{"compound": "hexagonal SnTaSe2", "space_group": "P-6m2", "method": "r²SCAN", "E_f [eV/atom]": -0.69}
{"compound": "tetragonal InHfTe", "space_group": "P4/nmm", "method": "r²SCAN", "bulk modulus K [GPa]": 89}